Simulation summary

According to DFT-r2SCAN, the (Cr_Ti + Ti_Cr) defect complex in silver chromium titanium selenide Ag2Cr2TiSe6 (space group No. 162) (charge: 0) has a total energy change on exchanging the positions of two nearby atoms of 0.00 eV. At the r2SCAN+rVV10 level, the (Be_Si + Si_Be) defect complex in Ag2BeSiTe4 (space group No. 82) (charge: 0) shows a total energy change on exchanging the positions of two nearby atoms of 0.82 eV.